We ran DFT (r2SCAN) on Hf₄Co₂Al₅ [P2/m] and found that its cell volume per atom is 17.3 Å³/atom. We ran PBEsol+DMFT on Fe₃Cu₅ [P2/m] (at a pressure of 16 GPa) and found that its maximum long-time d-shell magnetic moment in the paramagnetic phase is 2.034 Bohr magnetons and its largest instantaneous d-electron local moment is 2.414 Bohr magnetons. We ran hybrid DFT (HSE06) on a missing Sn atom complexed with interstitial H in α-SnO and found that its binding energy for Fermi level at the valence band maximum (energy released on pairing) is 1.70 eV, its binding energy for Fermi level in the middle of the gap (energy released on pairing) is 1.70 eV, its binding energy for Fermi level at the conduction band minimum (energy released on pairing) is 1.70 eV and its binding energy for neutral pair from neutral constituents (energy released on pairing) is 2.31 eV. We ran r²SCAN+rVV10 on the hexagonal WC(101̄0)/D03-ordered Fe₃Al(100) interface and found that its work of interfacial separation is 5.50 J m⁻², its minimum distance across the interface d_min is 2.04 Å and its contact potential difference Φ(WC) − Φ(Fe₃Al) is 1.39 eV. When Sr₂Pt₂Sn₃ [C2/m] is calculated with DFT (r2SCAN), the 44 component of the elastic stiffness tensor in Voigt notation is 41.0 GPa, the 55 component of the elastic stiffness tensor in Voigt notation is 22.1 GPa, the 66 component of the elastic stiffness tensor in Voigt notation is 28.8 GPa, the 15 component of the elastic stiffness tensor in Voigt notation is 6.3 GPa, the 25 component of the elastic stiffness tensor in Voigt notation is -2.6 GPa and the 35 component of the elastic stiffness tensor in Voigt notation is 4.6 GPa. When Na₂Be₂Si₃O₉ [Pnma] is calculated with DFT (r2SCAN), the G is 48.8 GPa, the Young's modulus is 120 GPa, the Poisson's ratio is 0.23, the volumetric mass density is 2.57 g/cc, the bulk modulus under hydrostatic loading is 72.6 GPa and the universal anisotropy index A^U is 0.56. When InV₂O₆ [P1̄] (temperature: 600 K) is calculated with r²SCAN+U, the frequency at 50% cumulative lattice thermal conductivity for 100 nm grains is 78 cm⁻¹ and the frequency at 90% cumulative lattice thermal conductivity for 100 nm grains is 438 cm⁻¹. We ran r²SCAN+rVV10 on Rb₂PdSe₂ [Immm] and found that its mean Bader atomic volume of rubidium is 27.4 Å^3, its mean Bader atomic volume of palladium is 22.8 Å^3 and its mean Bader atomic volume of selenium is 33.3 Å^3.